Computed values

double hexagonal close-packed Y by r2SCAN → L* 77, color coordinate a* -1, color parameter b* 2, chroma in the CIE L*a*b* colour space 3
MgZr$_{3}$Mn$_{2}$ [P4/mmm, #123] by r2SCAN → L* 79, color coordinate a* 2, color parameter b* 2, chroma in the CIE L*a*b* colour space 3